First-principles data

* As2Se2S in C2/m: r2SCAN + spin-orbit coupling (remark: The undoped crystal's own electrons and holes change the coefficient by 10 μV/K or more up to 10¹⁹ per cm³ at 900 K, and the second set's often at heavier doping and lower temperature too. Those values hang on the gap, and on giving electrons and holes the same relaxation time. r2SCAN usually makes a gap too narrow. HSE06 gives these bands a gap of 1.18 eV) intrinsic electrical conductivity in the most conductive direction divided by the relaxation time at 600 K 0.0033 ×10¹⁸ per Ω m s, intrinsic electrical conductivity in the most conductive direction divided by the relaxation time at 900 K 0.11 ×10¹⁸ per Ω m s, second-largest eigenvalue of the σ/τ tensor at zero doping and 600 K 0.0017 ×10¹⁸ per Ω m s, second-largest eigenvalue of the σ/τ tensor at zero doping and 900 K 0.047 ×10¹⁸ per Ω m s, undoped conductivity-to-relaxation-time ratio in the third most conductive principal direction at 600 K 0.00037 ×10¹⁸ per Ω m s, undoped conductivity-to-relaxation-time ratio in the third most conductive principal direction at 900 K 0.011 ×10¹⁸ per Ω m s
* HgZnS2 in I-42d: HSE06 + spin-orbit coupling intrinsic σ/τ at 900 K 0.00025 ×10¹⁸ per Ω m s
* Cu3VTe2S2 in Cmm2: r2SCAN + spin-orbit coupling (remark: The undoped crystal's own electrons and holes change the coefficient by 10 μV/K or more up to 10¹⁸ per cm³ at 600 K and up to 10¹⁹ at 900 K, and the second set's often at heavier doping and lower temperature too. Those values hang on the gap, and on giving electrons and holes the same relaxation time. r2SCAN usually makes a gap too narrow) intrinsic σ/τ at 600 K 0.014 ×10¹⁸ per Ω m s, intrinsic σ/τ at 900 K 0.23 ×10¹⁸ per Ω m s
* ZnAu2O4 in I4_1/a: r2SCAN + spin-orbit coupling intrinsic σ/τ at 900 K 0.0013 ×10¹⁸ per Ω m s